Calculated properties

[HSE06] ScCs₃F₆ (P2₁/c, No. 14): calculated Eg = 8.51 eV
[r2SCAN] beta-TeO2 (Pbca): effective mass of electrons = 0.53 m_0
[PET-OMat-S (machine-learned potential)] AlRhMoNb (P4mm, No. 99): minimum optical phonon frequency ω_min at the Γ point (imaginary modes negative) = 74.93 cm^-1
[a learned potential, Reuss's bound at 300 K, on a structure that the potential relaxed and DFT didn't] monoclinic MnLiO₂: Reuss bulk modulus at room temperature from a machine-learning interatomic potential = 91.3 GPa
[r2SCAN] SrCd2I6 (P-3m1): V/N = 41.0 A^3/atom
[r2SCAN+rVV10 with independent particles and r2SCAN+rVV10's gap, where absorption reaches 1 per μm] cristobalite-like GeSe2 (I-42d) (remark: by direct transitions alone, 0.54 eV above the indirect gap): E(α = 1 μm⁻¹) = 2.34 eV
[r2SCAN] CsMn2F5 (Pmmm): magnetization M = 0.00 μ_B/atom
[PBEsol] ordered W₀.₅Mo₀.₅O₃ (P2₁, No. 4), +3% uniaxial strain parallel to [010] (remark: doubtful): calculated Eg = 1.23 eV
[r2SCAN+rVV10] Ti₂CrTe₄ (C2/m, No. 12): calculated Eg = 0.00 eV
[r2SCAN+rVV10] Ca3SbN (Pm-3m): magnetization M = 0.00 μ_B/atom
[r2SCAN+U] Fe₂Tl₇F₁₁ (Amm2, No. 38): maximum on-site magnetic moment = 3.44 μ_B, magnetization = 0.00 T
[HSE06+D3] Li4NbSe2Cl3 (P-6m2): ΔHf = -1.75 eV per atom
[r2SCAN] Cs₃VO₈C (Cm, No. 8): magnetization M = 0.00 μ_B/atom
[PBE] PdLi₂H₄ (I4/mmm, No. 139), +3% (001) biaxial strain, out-of-plane dimension fixed: low-frequency dielectric constant = 10.9
[anisotropic Eliashberg theory in PBEsol] Heusler AlPd₂Sc: superconducting transition temperature from anisotropic Eliashberg theory = 1.1 K
[r2SCAN+U] CoPO₄·H₂O (P-1, No. 2): calculated density = 3.48 g/cc
[PBEsol] AuIn2 (Fm-3m): cell parameter a = 6.544 Å, calculated density = 10.11 g/cc, ⟨dNN⟩ = 2.834 Å, minimum first-shell distance around In = 2.834 Å, largest In–ligand distance in the first coordination shell = 2.834 Å; vs experiment: a = 6.515 Å (fluorite type), density 10.3 g/cm³
[r2SCAN] B2 ZnY (Pm-3m, No. 221): average DOS within approximately ±0.2 eV of the Fermi level = 0.904 states/eV per atom, average Fermi velocity = 3.866 10⁵ m/s, isotropically averaged Drude plasma energy = 4.539 eV, mean ρ0 × λ over crystal directions = 11.16 10⁻¹⁶ Ω m²
[PBEsol with the coupling to phonons] SnZnK₇Rb (P3m1, No. 156): Sommerfeld constant γ = 15.65 mJ/(mol K²)
[r2SCAN+rVV10] HfScBr₄F₂ (P-1, No. 2): calculated density = 4.91 g/cc, formation energy with respect to competing phases = 25 meV per atom, cohesive energy per atom = 4.82 eV per atom
[r2SCAN] SnZn₄CsSb₂ (P4/mmm, No. 123): magnetization M = 0.00 μ_B/atom
[r2SCAN] MoNaO₃ (Pnma, No. 62): lowest principal plasma energy = 5.08 eV, total solar absorptance of a smooth, flat surface = 35 %, negative of the ratio of the real to the imaginary part of the permittivity at 633 nm = 3.86, optical reflectivity at a wavelength of 633 nm = 78 %, visible light transmission (VLT) at 10 nm film thickness = 96 %, polarization contrast in reflectance at 633 nm = 7 points
[r2SCAN] SbNTeO₇ (C2, No. 5), element: O: average screening contribution to the O 1s shift = 1.62 eV
[r2SCAN] LaMnAgGe2 (I-4m2): calculated density = 7.27 g/cc, formation energy with respect to competing phases = 26 meV per atom, cohesive energy per atom = 4.11 eV per atom, density of states at the Fermi level = 0.38 per eV per atom